Calculated properties

According to r2SCAN+rVV10, C$_4$H$_{12}$AlLi [P2$_1$/c] has a calculated density of 0.96 g/cm3.
According to DFT (PBEsol), Cs$_2$SrPb$_2$Se$_4$ [C2/m] (ε$_{biax}$ = -1% in the (001) plane) has a lowest Γ-point phonon frequency excluding acoustic modes (imaginary reported as negative) of 28.24 cm⁻¹.